DFT results

crystal & measured & functional & remark & result \\
\hline
AlSb(100) [F-43m]/GaSb(100) [F-43m] heterointerface, coincidence cell 2 & the interface of GaSb with AlSb: conduction band offset 0.5 eV (AlSb's edge is the higher, superlattice) & r2SCAN+rVV10 with dielectric-dependent hybrid r2SCAN band edges & this method missed its lab check & conduction band offset E$_{c}$(AlSb) − E$_{c}$(GaSb) 0.59 eV \\
Ca$_{3}$BiN(100) [Pm-3m]/Ca$_{4}$As$_{2}$O(001) [I4/mmm] heterointerface & - & r2SCAN+rVV10 with HSE06 band edges & - & conduction band offset E$_{c}$(Ca$_{3}$BiN) − E$_{c}$(Ca$_{4}$As$_{2}$O) -0.354 eV \\
CuGaSe$_{2}$(110) [I-42d]/AlP(110) [F-43m] heterointerface & - & r2SCAN+rVV10 with HSE06 band edges & this method missed its lab check & conduction band offset E$_{c}$(CuGaSe$_{2}$) − E$_{c}$(AlP) -0.24 eV \\
GaSb(110) [F-43m]/InP(110) [F-43m] heterointerface & - & r2SCAN+rVV10 with HSE06 band edges & this method missed its lab check & conduction band offset E$_{c}$(GaSb) − E$_{c}$(InP) 0.31 eV \\